Simulation summary

r²SCAN run on MgVRh4Ga2 (P4/mmm) finished: volume of the unit cell = 110.0 Å³, number of formula units Z = 1
vdW-DF-cx run on columbite-type calcium metaniobate finished: unit-cell volume = 447.8 Å³, number of formula units Z = 4
GGA-PBEsol run on Cd3Mn3Se4Te2 (P3m1) (remark: not the ground state) finished: unit cell volume = 338.1 Å³, number of atoms in the cell = 12, volume per atom = 28.18 Å³
r²SCAN run on NbRh₂B₂ (Imm2, No. 44) finished: cell volume = 113.2 Å³, number of formula units Z = 2
MACE-MPA-0 (machine-learned potential) run on TiCoNiAl (P4mm) finished: cell volume V (Z = 1) = 50.60 Å³
GGA-PBEsol run on InGa₄P₂N₂Sb (Imm2, No. 44) finished: unit cell volume = 365.2 Å³, number of formula units Z = 2, volume per atom = 18.26 Å³
GGA-PBE run on LaZn₃Si₂ (P6/mmm, No. 191) finished: unit-cell volume = 111.7 Å³, number of formula units Z = 1, volume per atom = 18.61 Å³
GGA-PBEsol run on V₂SnGeH₂ (Pmm2, No. 25) finished: conventional cell volume = 68.13 Å³, number of formula units Z = 1
r²SCAN run on KNaCdTe2 (I-4m2) finished: unit-cell volume = 340.4 Å³, number of atoms in the cell = 10
GGA-PBEsol run on In2PSb (P3m1) finished: cell volume V = 119.3 Å³, number of formula units Z = 1
GGA-PBE run on CeRe4B4 (P42/n) finished: cell volume V = 235.6 Å³, number of formula units Z = 2, volume per atom = 13.09 Å³
r²SCAN run on Cu₅InP (P4/mmm, No. 123) finished: volume of the unit cell = 95.69 Å³, number of formula units Z = 1, volume per atom = 13.67 Å³
MACE-MPA-0 (machine-learned potential) run on ZrNb₂Mo (P4/mmm, No. 123) finished: conventional cell volume (Z = 1) = 74.24 Å³
SevenNet-0 (machine-learned potential) run on thiospinel CuIr₂S₄ (Fd-3m, No. 227) finished: volume of the unit cell (Z = 8) = 982.2 Å³
r²SCAN run on La₂AgZn₁₆ (R3m, No. 160) finished: volume of the unit cell (hexagonal axes) = 938.2 Å³, number of formula units Z = 3, volume per atom = 16.46 Å³
r²SCAN+rVV10 run on CaAgSbTe₃ (P2₁/m, No. 11) finished: cell volume (Z = 2) = 358.2 Å³, volume per atom = 29.85 Å³
r²SCAN run on Cs₃CeF₇ (Cm, No. 8) finished: cell volume V (22 atoms) = 534.6 Å³, volume per atom = 24.30 Å³
r²SCAN run on Cs₃TlF₆ (P2₁/c, No. 14) finished: cell volume V = 471.8 Å³, number of formula units Z = 2, volume per atom = 23.59 Å³
r²SCAN run on ScPd₂Sn (P6₃/mmc, No. 194) finished: cell volume V (Z = 2) = 148.3 Å³
r²SCAN run on Ba₂Ag₂S₃O (Fmmm, No. 69) finished: cell volume (Z = 4) = 770.9 Å³, volume per atom = 24.09 Å³
r²SCAN+rVV10 run on C17H16BrClN2Pt (P-1) finished: volume of the unit cell (76 atoms) = 817.8 Å³
HSE06+D3 run on wurtzite ZnTe (P63mc) finished: unit cell volume = 110.4 Å³, number of formula units Z = 2
PET-OMat-S (machine-learned potential) run on antiperovskite Sc₃InB (Pm-3m, No. 221) finished: unit cell volume (Z = 1) = 103.2 Å³, volume per atom = 20.64 Å³
r²SCAN+D3(BJ) run on SnMo₂S₃Se₃ (P3m1, No. 156) finished: volume of the conventional unit cell = 186.3 Å³, number of atoms in the cell = 9